{"compound": "Na2ZnSb4", "space_group": "I-42d", "method": "PBE", "magnetic moment [μB/formula unit]": 0.00}
{"compound": "LiY3S4", "space_group": "Pm-3m", "method": "r2SCAN", "magnetic moment per formula unit [μB]": 0.00}
{"compound": "SrHgSb2O7", "space_group": "Imma", "method": "HSE06", "magnetic moment [μB per formula unit]": 0.00}
{"compound": "AlCo3", "space_group": "Pm-3m", "method": "LDA", "total spin moment per formula unit [μB]": 3.43}
{"compound": "CrV3O6", "space_group": "P1", "method": "r2SCAN+U", "remark": "the magnetic order is undecided", "magnetic moment [μB per formula unit]": 0.00}
{"compound": "MnCrB7C", "space_group": "Pm", "method": "LDA", "net magnetic moment [μB per formula unit]": 0.38}
{"compound": "RhCo2Ir2Al5", "space_group": "P4/mmm", "method": "LAK", "remark": "another spin order may be lower", "magnetic moment per formula unit [μB]": 0.82}
{"compound": "Fe2Pt2PdNi2", "space_group": "C2/m", "method": "TM", "magnetic moment [μB per formula unit]": 8.30}